r2SCAN+U predicts that URbBr5 (C2/c) has a volume of the unit cell of 1137 Å³ and a number of atoms in the cell of 28.
PET-OMat-S (machine-learned potential) predicts that In3NiPd (P3m1) has a volume of the unit cell of 97.46 Å³ and a number of atoms in the cell of 5.
r²SCAN gives TaLa2ON3 (I4mm) a volume of the unit cell of 209.0 Å³ and a number of formula units Z of 2.
GGA-PBEsol predicts that Cd2GeSe4 (Aem2) (remark: doubtful: it relaxed to a cell whose proportions differ from the given one's by over 8%) has a volume of the unit cell (Z = 4) of 725.0 Å³.
r²SCAN predicts that AlPdSr (P-62m) has a volume of the unit cell of 201.8 Å³ and a number of atoms in the cell of 9.
GGA-PBEsol gives Li3AsSSe3 (Cm) a volume of the unit cell of 359.0 Å³, a number of atoms in the cell of 16 and a volume per atom of 22.44 Å³.
MACE-MPA-0 (machine-learned potential) predicts that Y3Te2S2 (C2/m) has a volume of the unit cell of 422.8 Å³ and a number of formula units Z of 2.
r²SCAN gives RuNdBa2O6 (Fm-3m) (remark: doubtful: the cell isn't fully relaxed) a volume of the unit cell of 606.4 Å³ and a number of formula units Z of 4.
PET-OMAD-S (machine-learned potential) gives Li2AuCl3 (P-3m1) a volume of the unit cell (Z = 1) of 106.3 Å³ and a volume per atom of 17.72 Å³.
LDA gives AlGa2N3 (I-4m2) a volume of the unit cell of 129.7 Å³ and a number of formula units Z of 2.
GGA-PBEsol predicts that Al4NPAs2 (P-42m) has a volume of the unit cell of 146.8 Å³, a number of atoms in the cell of 8 and a volume per atom of 18.35 Å³.
r²SCAN predicts that GaSmSb2 (C222_1) has a volume of the unit cell (16 atoms) of 420.6 Å³ and a volume per atom of 26.29 Å³.
r2SCAN+U gives cubic WNiSr2O6 (Fm-3m) a volume of the unit cell (40 atoms) of 492.8 Å³ and a volume per atom of 12.32 Å³.
HSE06 gives InSiS3 (P-31m) a volume of the unit cell (Z = 2) of 253.5 Å³.
HSE06 gives HfTi3C2 (Pm) a volume of the unit cell of 83.37 Å³, a number of formula units Z of 1 and a volume per atom of 13.89 Å³.
r²SCAN gives Ni3Hf7 (P6_3mc) a volume of the unit cell (Z = 2) of 378.0 Å³ and a volume per atom of 18.90 Å³.